First-principles data

formula & space group & case & theory & result \\
\hline
stannite Cu2CdGeTe4 & - & uniaxially strained by -1.6% along [001] & DFT (r2SCAN) & lowest optical-branch frequency at the BZ center (negative for an imaginary mode) 43.12 cm-1 \\
SrY4Mg5 & P4/mmm & - & DFT (r2SCAN) & volume magnetization μ_0M 0.012 T; P(E_F) -4 % \\
MgZn7S6Se2 & P3m1 & - & DFT (PBEsol) & lowest optical-branch frequency at the BZ center (negative for an imaginary mode) 27.66 cm-1; average electronic part of the relative permittivity 6.105; average lattice thermal conductivity at 300 K 11.82 W/mK; κ_L (⊥ c, 300 K) 13.73 W/mK; isotopically pure lattice thermal conductivity κ_pure at 300 K, averaged over x, y and z 12.33 W/mK; direction-averaged n(0) 2.471 \\
Nb7Ni & R-3m & -1% uniaxial strain along [11-20] & DFT (PBEsol) & calculated electronic band gap 0.00 eV \\
CsPaSe2 & P21/m & - & r2SCAN+rVV10 & D(E_F) with spin-orbit interaction 0.55 per eV per atom \\
Na2PaNpN4 & P2/m & - & DFT (r2SCAN) & effective mass of electrons 9.60 m_0 \\
Y4MgCu3 & Pmmm & - & DFT (r2SCAN) & Y 4d contribution to N(E_F) in states per eV per Y atom 0.86; Cu 3d contribution to N(E_F) in states per eV per Cu atom 0.090 \\
C12H14Cl2N4Pd2 & P21/c & - & r2SCAN+rVV10 & closest N–H contact distance 1.02 Å; closest C–H contact distance 1.08 Å; minimum N–N interatomic distance 1.30 Å; closest C–N contact distance 1.38 Å; minimum C–C interatomic distance 1.39 Å; closest Pd–C contact distance 1.95 Å \\
Ba4GaO & Cmcm & - & DFT (r2SCAN) & calculated electronic band gap 0.00 eV \\
Bi3ScS6 & P21/m & at 300 K & r2SCAN+rVV10 & median heat-carrier MFP 4.5 nm; κ-weighted median phonon speed 1.5 km s⁻¹; median phonon scattering time for heat-carrying modes 3.3 ps \\
Cd4SSe2Te & P-4m2 & P = 2 GPa & DFT (r2SCAN) & lowest optical-branch frequency at the BZ center (negative for an imaginary mode) 27.76 cm-1 \\
KMn(CO3)2 & P-1 & - & r2SCAN+U & incompressibility 56 GPa \\
Ca4MgTeS4 & Immm & - & optB88-vdW & calculated electronic band gap 1.75 eV \\
Ba3Ir4Sn4 & I-43m & - & PBEsol + spin-orbit coupling & plasma energy ħω_p 2.3 eV; rms Fermi velocity 0.28 ×10⁶ m/s; N(E_F) for both spins 0.66 per eV per atom; dimensionless electron–phonon coupling (EPC) strength λ 0.42; transport EPC parameter 0.41; phonon energy at 50% of the integrated transport EPC strength λ_tr 11 meV \\
SrLaPt & P4/mmm & - & DFT (r2SCAN) & g(E_F) 0.69 per eV per atom \\
Sr2CdZnO2Se2 & P3m1 & neutral Se vacancy, site 1b at 1/3 2/3 0.81, Se-rich & DFT (r2SCAN) & defect formation energy (no ionic relaxation) 3.50 eV; change in net magnetisation 0.0 Bohr magnetons \\